First-principles data

According to r²SCAN, Ba1 Co2 Sn8 in Cccm, orthorhombic has a shear modulus of 29.0 GPa, a Young's modulus of 74.4 GPa, a Poisson ratio of 0.28, a density of 7.35 g/cm³, a hydrostatic bulk modulus of 56.8 GPa and a universal anisotropy index of 0.40.

At the r²SCAN level, Cr2 Mo1 V8 in C2/m, monoclinic shows a resistivity times mean free path along worst axis of 11.7 ×10⁻¹⁶ Ω m².

At the r²SCAN with HSE06's shift level, a-Te0.36As0.34Ge0.3 (remark: a learned potential made the glass) shows a refractive index at 1550 nm of 4.390.

According to HSE06, LuScGe2O7 in C2 (remark: doubtful: it includes the strain energy of another functional's geometry) has a formation energy of -2.74 eV/atom.